## CsO3 [P21/c]
DFT (r2SCAN) results
largest magnetic moment from the spin density integrated over an atomic sphere: 0.29 Bohr magnetons
average spin splitting within 1 eV below the valence band maximum: 0.005 eV
average spin splitting in the lowest 1 eV of unoccupied states: 0.003 eV
energy difference E_non-AM − E_AM between the most stable non-altermagnetic and altermagnetic orders: 0.0 meV per magnetic atom

## BrIK [Cm]
DFT (r2SCAN) results
remark: doubtful
directionally averaged hole effective mass (harmonic mean): 0.422 m_e

## Ti2CrSi2 [P4/mbm]
DFT (r2SCAN) results
plasma energy ħω_p: 2.64 eV
rms electron group velocity at E_F: 2.94 ×10⁵ m/s
ρλ: 22.1 ×10⁻¹⁶ Ω m²
min. plasma freq.: 2.52 eV
ω_p,max: 2.86 eV
ρλ product along the best axis: 18.8 ×10⁻¹⁶ Ω m²

## WTeI [F-43m]
r²SCAN+rVV10 results
incompressibility: 55 GPa

## MoCr3Rh4 [I4/mmm]
DFT (r2SCAN) results
Mo 4d orbital occupancy per atom: 5.1
centre of gravity of the occupied Mo 4d states with respect to the Fermi energy: -2.93 eV
Cr 3d orbital occupancy per atom: 4.9
centre of gravity of the occupied Cr 3d states with respect to the Fermi energy: -1.97 eV
Rh 4d orbital occupancy per atom: 8.2
centre of gravity of the occupied Rh 4d states with respect to the Fermi energy: -2.99 eV

## Cr3Cu2NbS8 [C2]
DFT (r2SCAN) results
remark: has imaginary modes; may be too low, without LO-TO splitting
phonon cutoff frequency: 405 cm-1

## LiTcO4·3H2O [P63mc]
r²SCAN+rVV10 and r²SCAN results
square of the largest thickness-shear coupling factor k: 0.1 %
largest effective e_31 of a substrate-clamped film: 0.04 C m⁻²
largest piezoelectric energy harvesting (PEH) figure of merit: 0.03 GPa

## Br7Fr3Sn2 [I4/mmm]
r²SCAN+rVV10 results
effective mass of electrons: 0.26 m_e

## Ge4PbSi3 [R3m]
DFT (PBEsol) results
C33: 117.0 GPa
C44: 29.24 GPa
VRH Poisson's ratio: 0.286
longitudinal acoustic velocity (polycrystalline average): 4.543 km/s
polycrystalline shear wave velocity: 2.487 km/s
elastic-constant Debye temperature T_D: 288.3 K

## Han purple [I4_1/acd]
DFT (r2SCAN) results
E_form: -2.69 eV/atom

## Hf2N4NiY [Cmcm]
hybrid DFT (HSE06) results
maximum magnitude of the atomic-sphere moment μ(Ni): 0.87 Bohr magnetons

## ordered InAs0.5P0.5 [I-42d]
r²SCAN+rVV10 results
remark: without LO-TO splitting
highest-frequency Γ mode without LO–TO splitting: 324 cm-1

## TlAgCd2F8 [Pmmm]
DFT (r2SCAN) results
onset of interband transitions: 4.09 eV
solar absorptance α_s (opaque): 93 %
T_vis of a 10 nm film: 97 %
width of the photon-energy range with hyperbolic dispersion: 0.02 eV
⟨ε_2^inter⟩ (800–2500 nm): 0.30

## MgSiAs2 [Pna21]
r²SCAN+rVV10 results
incompressibility: 67 GPa

## foordite (tin niobate), conduction-band electrons
r²SCAN + SOC results
Seebeck coefficient (1e+18 cm⁻³ doping, 300 K): -694 uV/K
Seebeck coefficient (1e+19 cm⁻³ doping, 300 K): -496 uV/K
Seebeck coefficient (1e+20 cm⁻³ doping, 300 K): -300 uV/K
Seebeck coefficient (1e+21 cm⁻³ doping, 300 K): -118 uV/K

## HgScNpO6 [P312]
r²SCAN shifted to the HSE06 gap + SOC results
computed absorption onset energy minus bandgap: 0.27 eV
direct-transition absorption onset at α = 10 × 10⁴ cm⁻¹: 3.74 eV
linear absorption coefficient (direct transitions, 589 nm): 0.00 per μm
ideal solar cell efficiency for a 0.5 μm thick absorber with direct absorption only: 11.5 %